We ran r²SCAN on the Ca-Zn compound CaZn (No. 63) and found that its total spin moment is 0.00 μB per formula unit. When AuBe5-type ZrNi5 is calculated with rMS-RPBEl, the total spin moment is 1.49 μB per formula unit. We ran r²SCAN on CuAs (copper arsenide) (No. 194) and found that its total spin moment is 0.00 μB per formula unit. When Pb2TeS (No. 166) is calculated with r²SCAN+rVV10, the total spin moment is 0.00 μB per formula unit. We ran r²SCAN on Th2O(PO4)2 (dithorium oxide phosphate) (No. 64) and found that its total spin moment is 0.00 μB per formula unit. When K3GaV2O8 (potassium gallium vanadium oxide) (No. 164) is calculated with r²SCAN+rVV10, the total spin moment is 0.00 μB per formula unit. When Rb2LiAsO4 (No. 36) is calculated with GGA-PBE, the total spin moment is 0.00 μB per formula unit. When the Lu-Ni-Pd-In compound Lu3Ni2PdIn3 (No. 189) is calculated with r²SCAN, the total spin moment is 0.00 μB per formula unit. We ran r²SCAN on BaSr2IrO6 (barium strontium iridium oxide) (No. 12) (remark: another spin order may be lower) and found that its total spin moment is 3.0 μB per formula unit. We ran r²SCAN on the Ti-Au-Sn compound Ti8AuSn2 (No. 12) and found that its total spin moment is 0.00 μB per formula unit. We ran r²SCAN+rVV10 on KVMoO6 (potassium vanadium molybdenum oxide) (No. 8) and found that its total spin moment is 0.00 μB per formula unit. When RbMnO2 (C2/m) is calculated with r²SCAN+U+rVV10, the total spin moment is 0.00 μB per formula unit. When ScOF (scandium oxyfluoride) (No. 109) is calculated with r²SCAN, the total spin moment is 0.00 μB per formula unit. When C16H14MnN3O4 (P-1) is calculated with r²SCAN+rVV10, the total spin moment is 0.00 μB per formula unit. We ran r²SCAN on U3N5 (Fdd2) and found that its total spin moment is 3.00 μB per formula unit. When higher manganese silicide Mn15Si26 is calculated with vdW-DF-cx, the total spin moment is 0.00 μB per formula unit.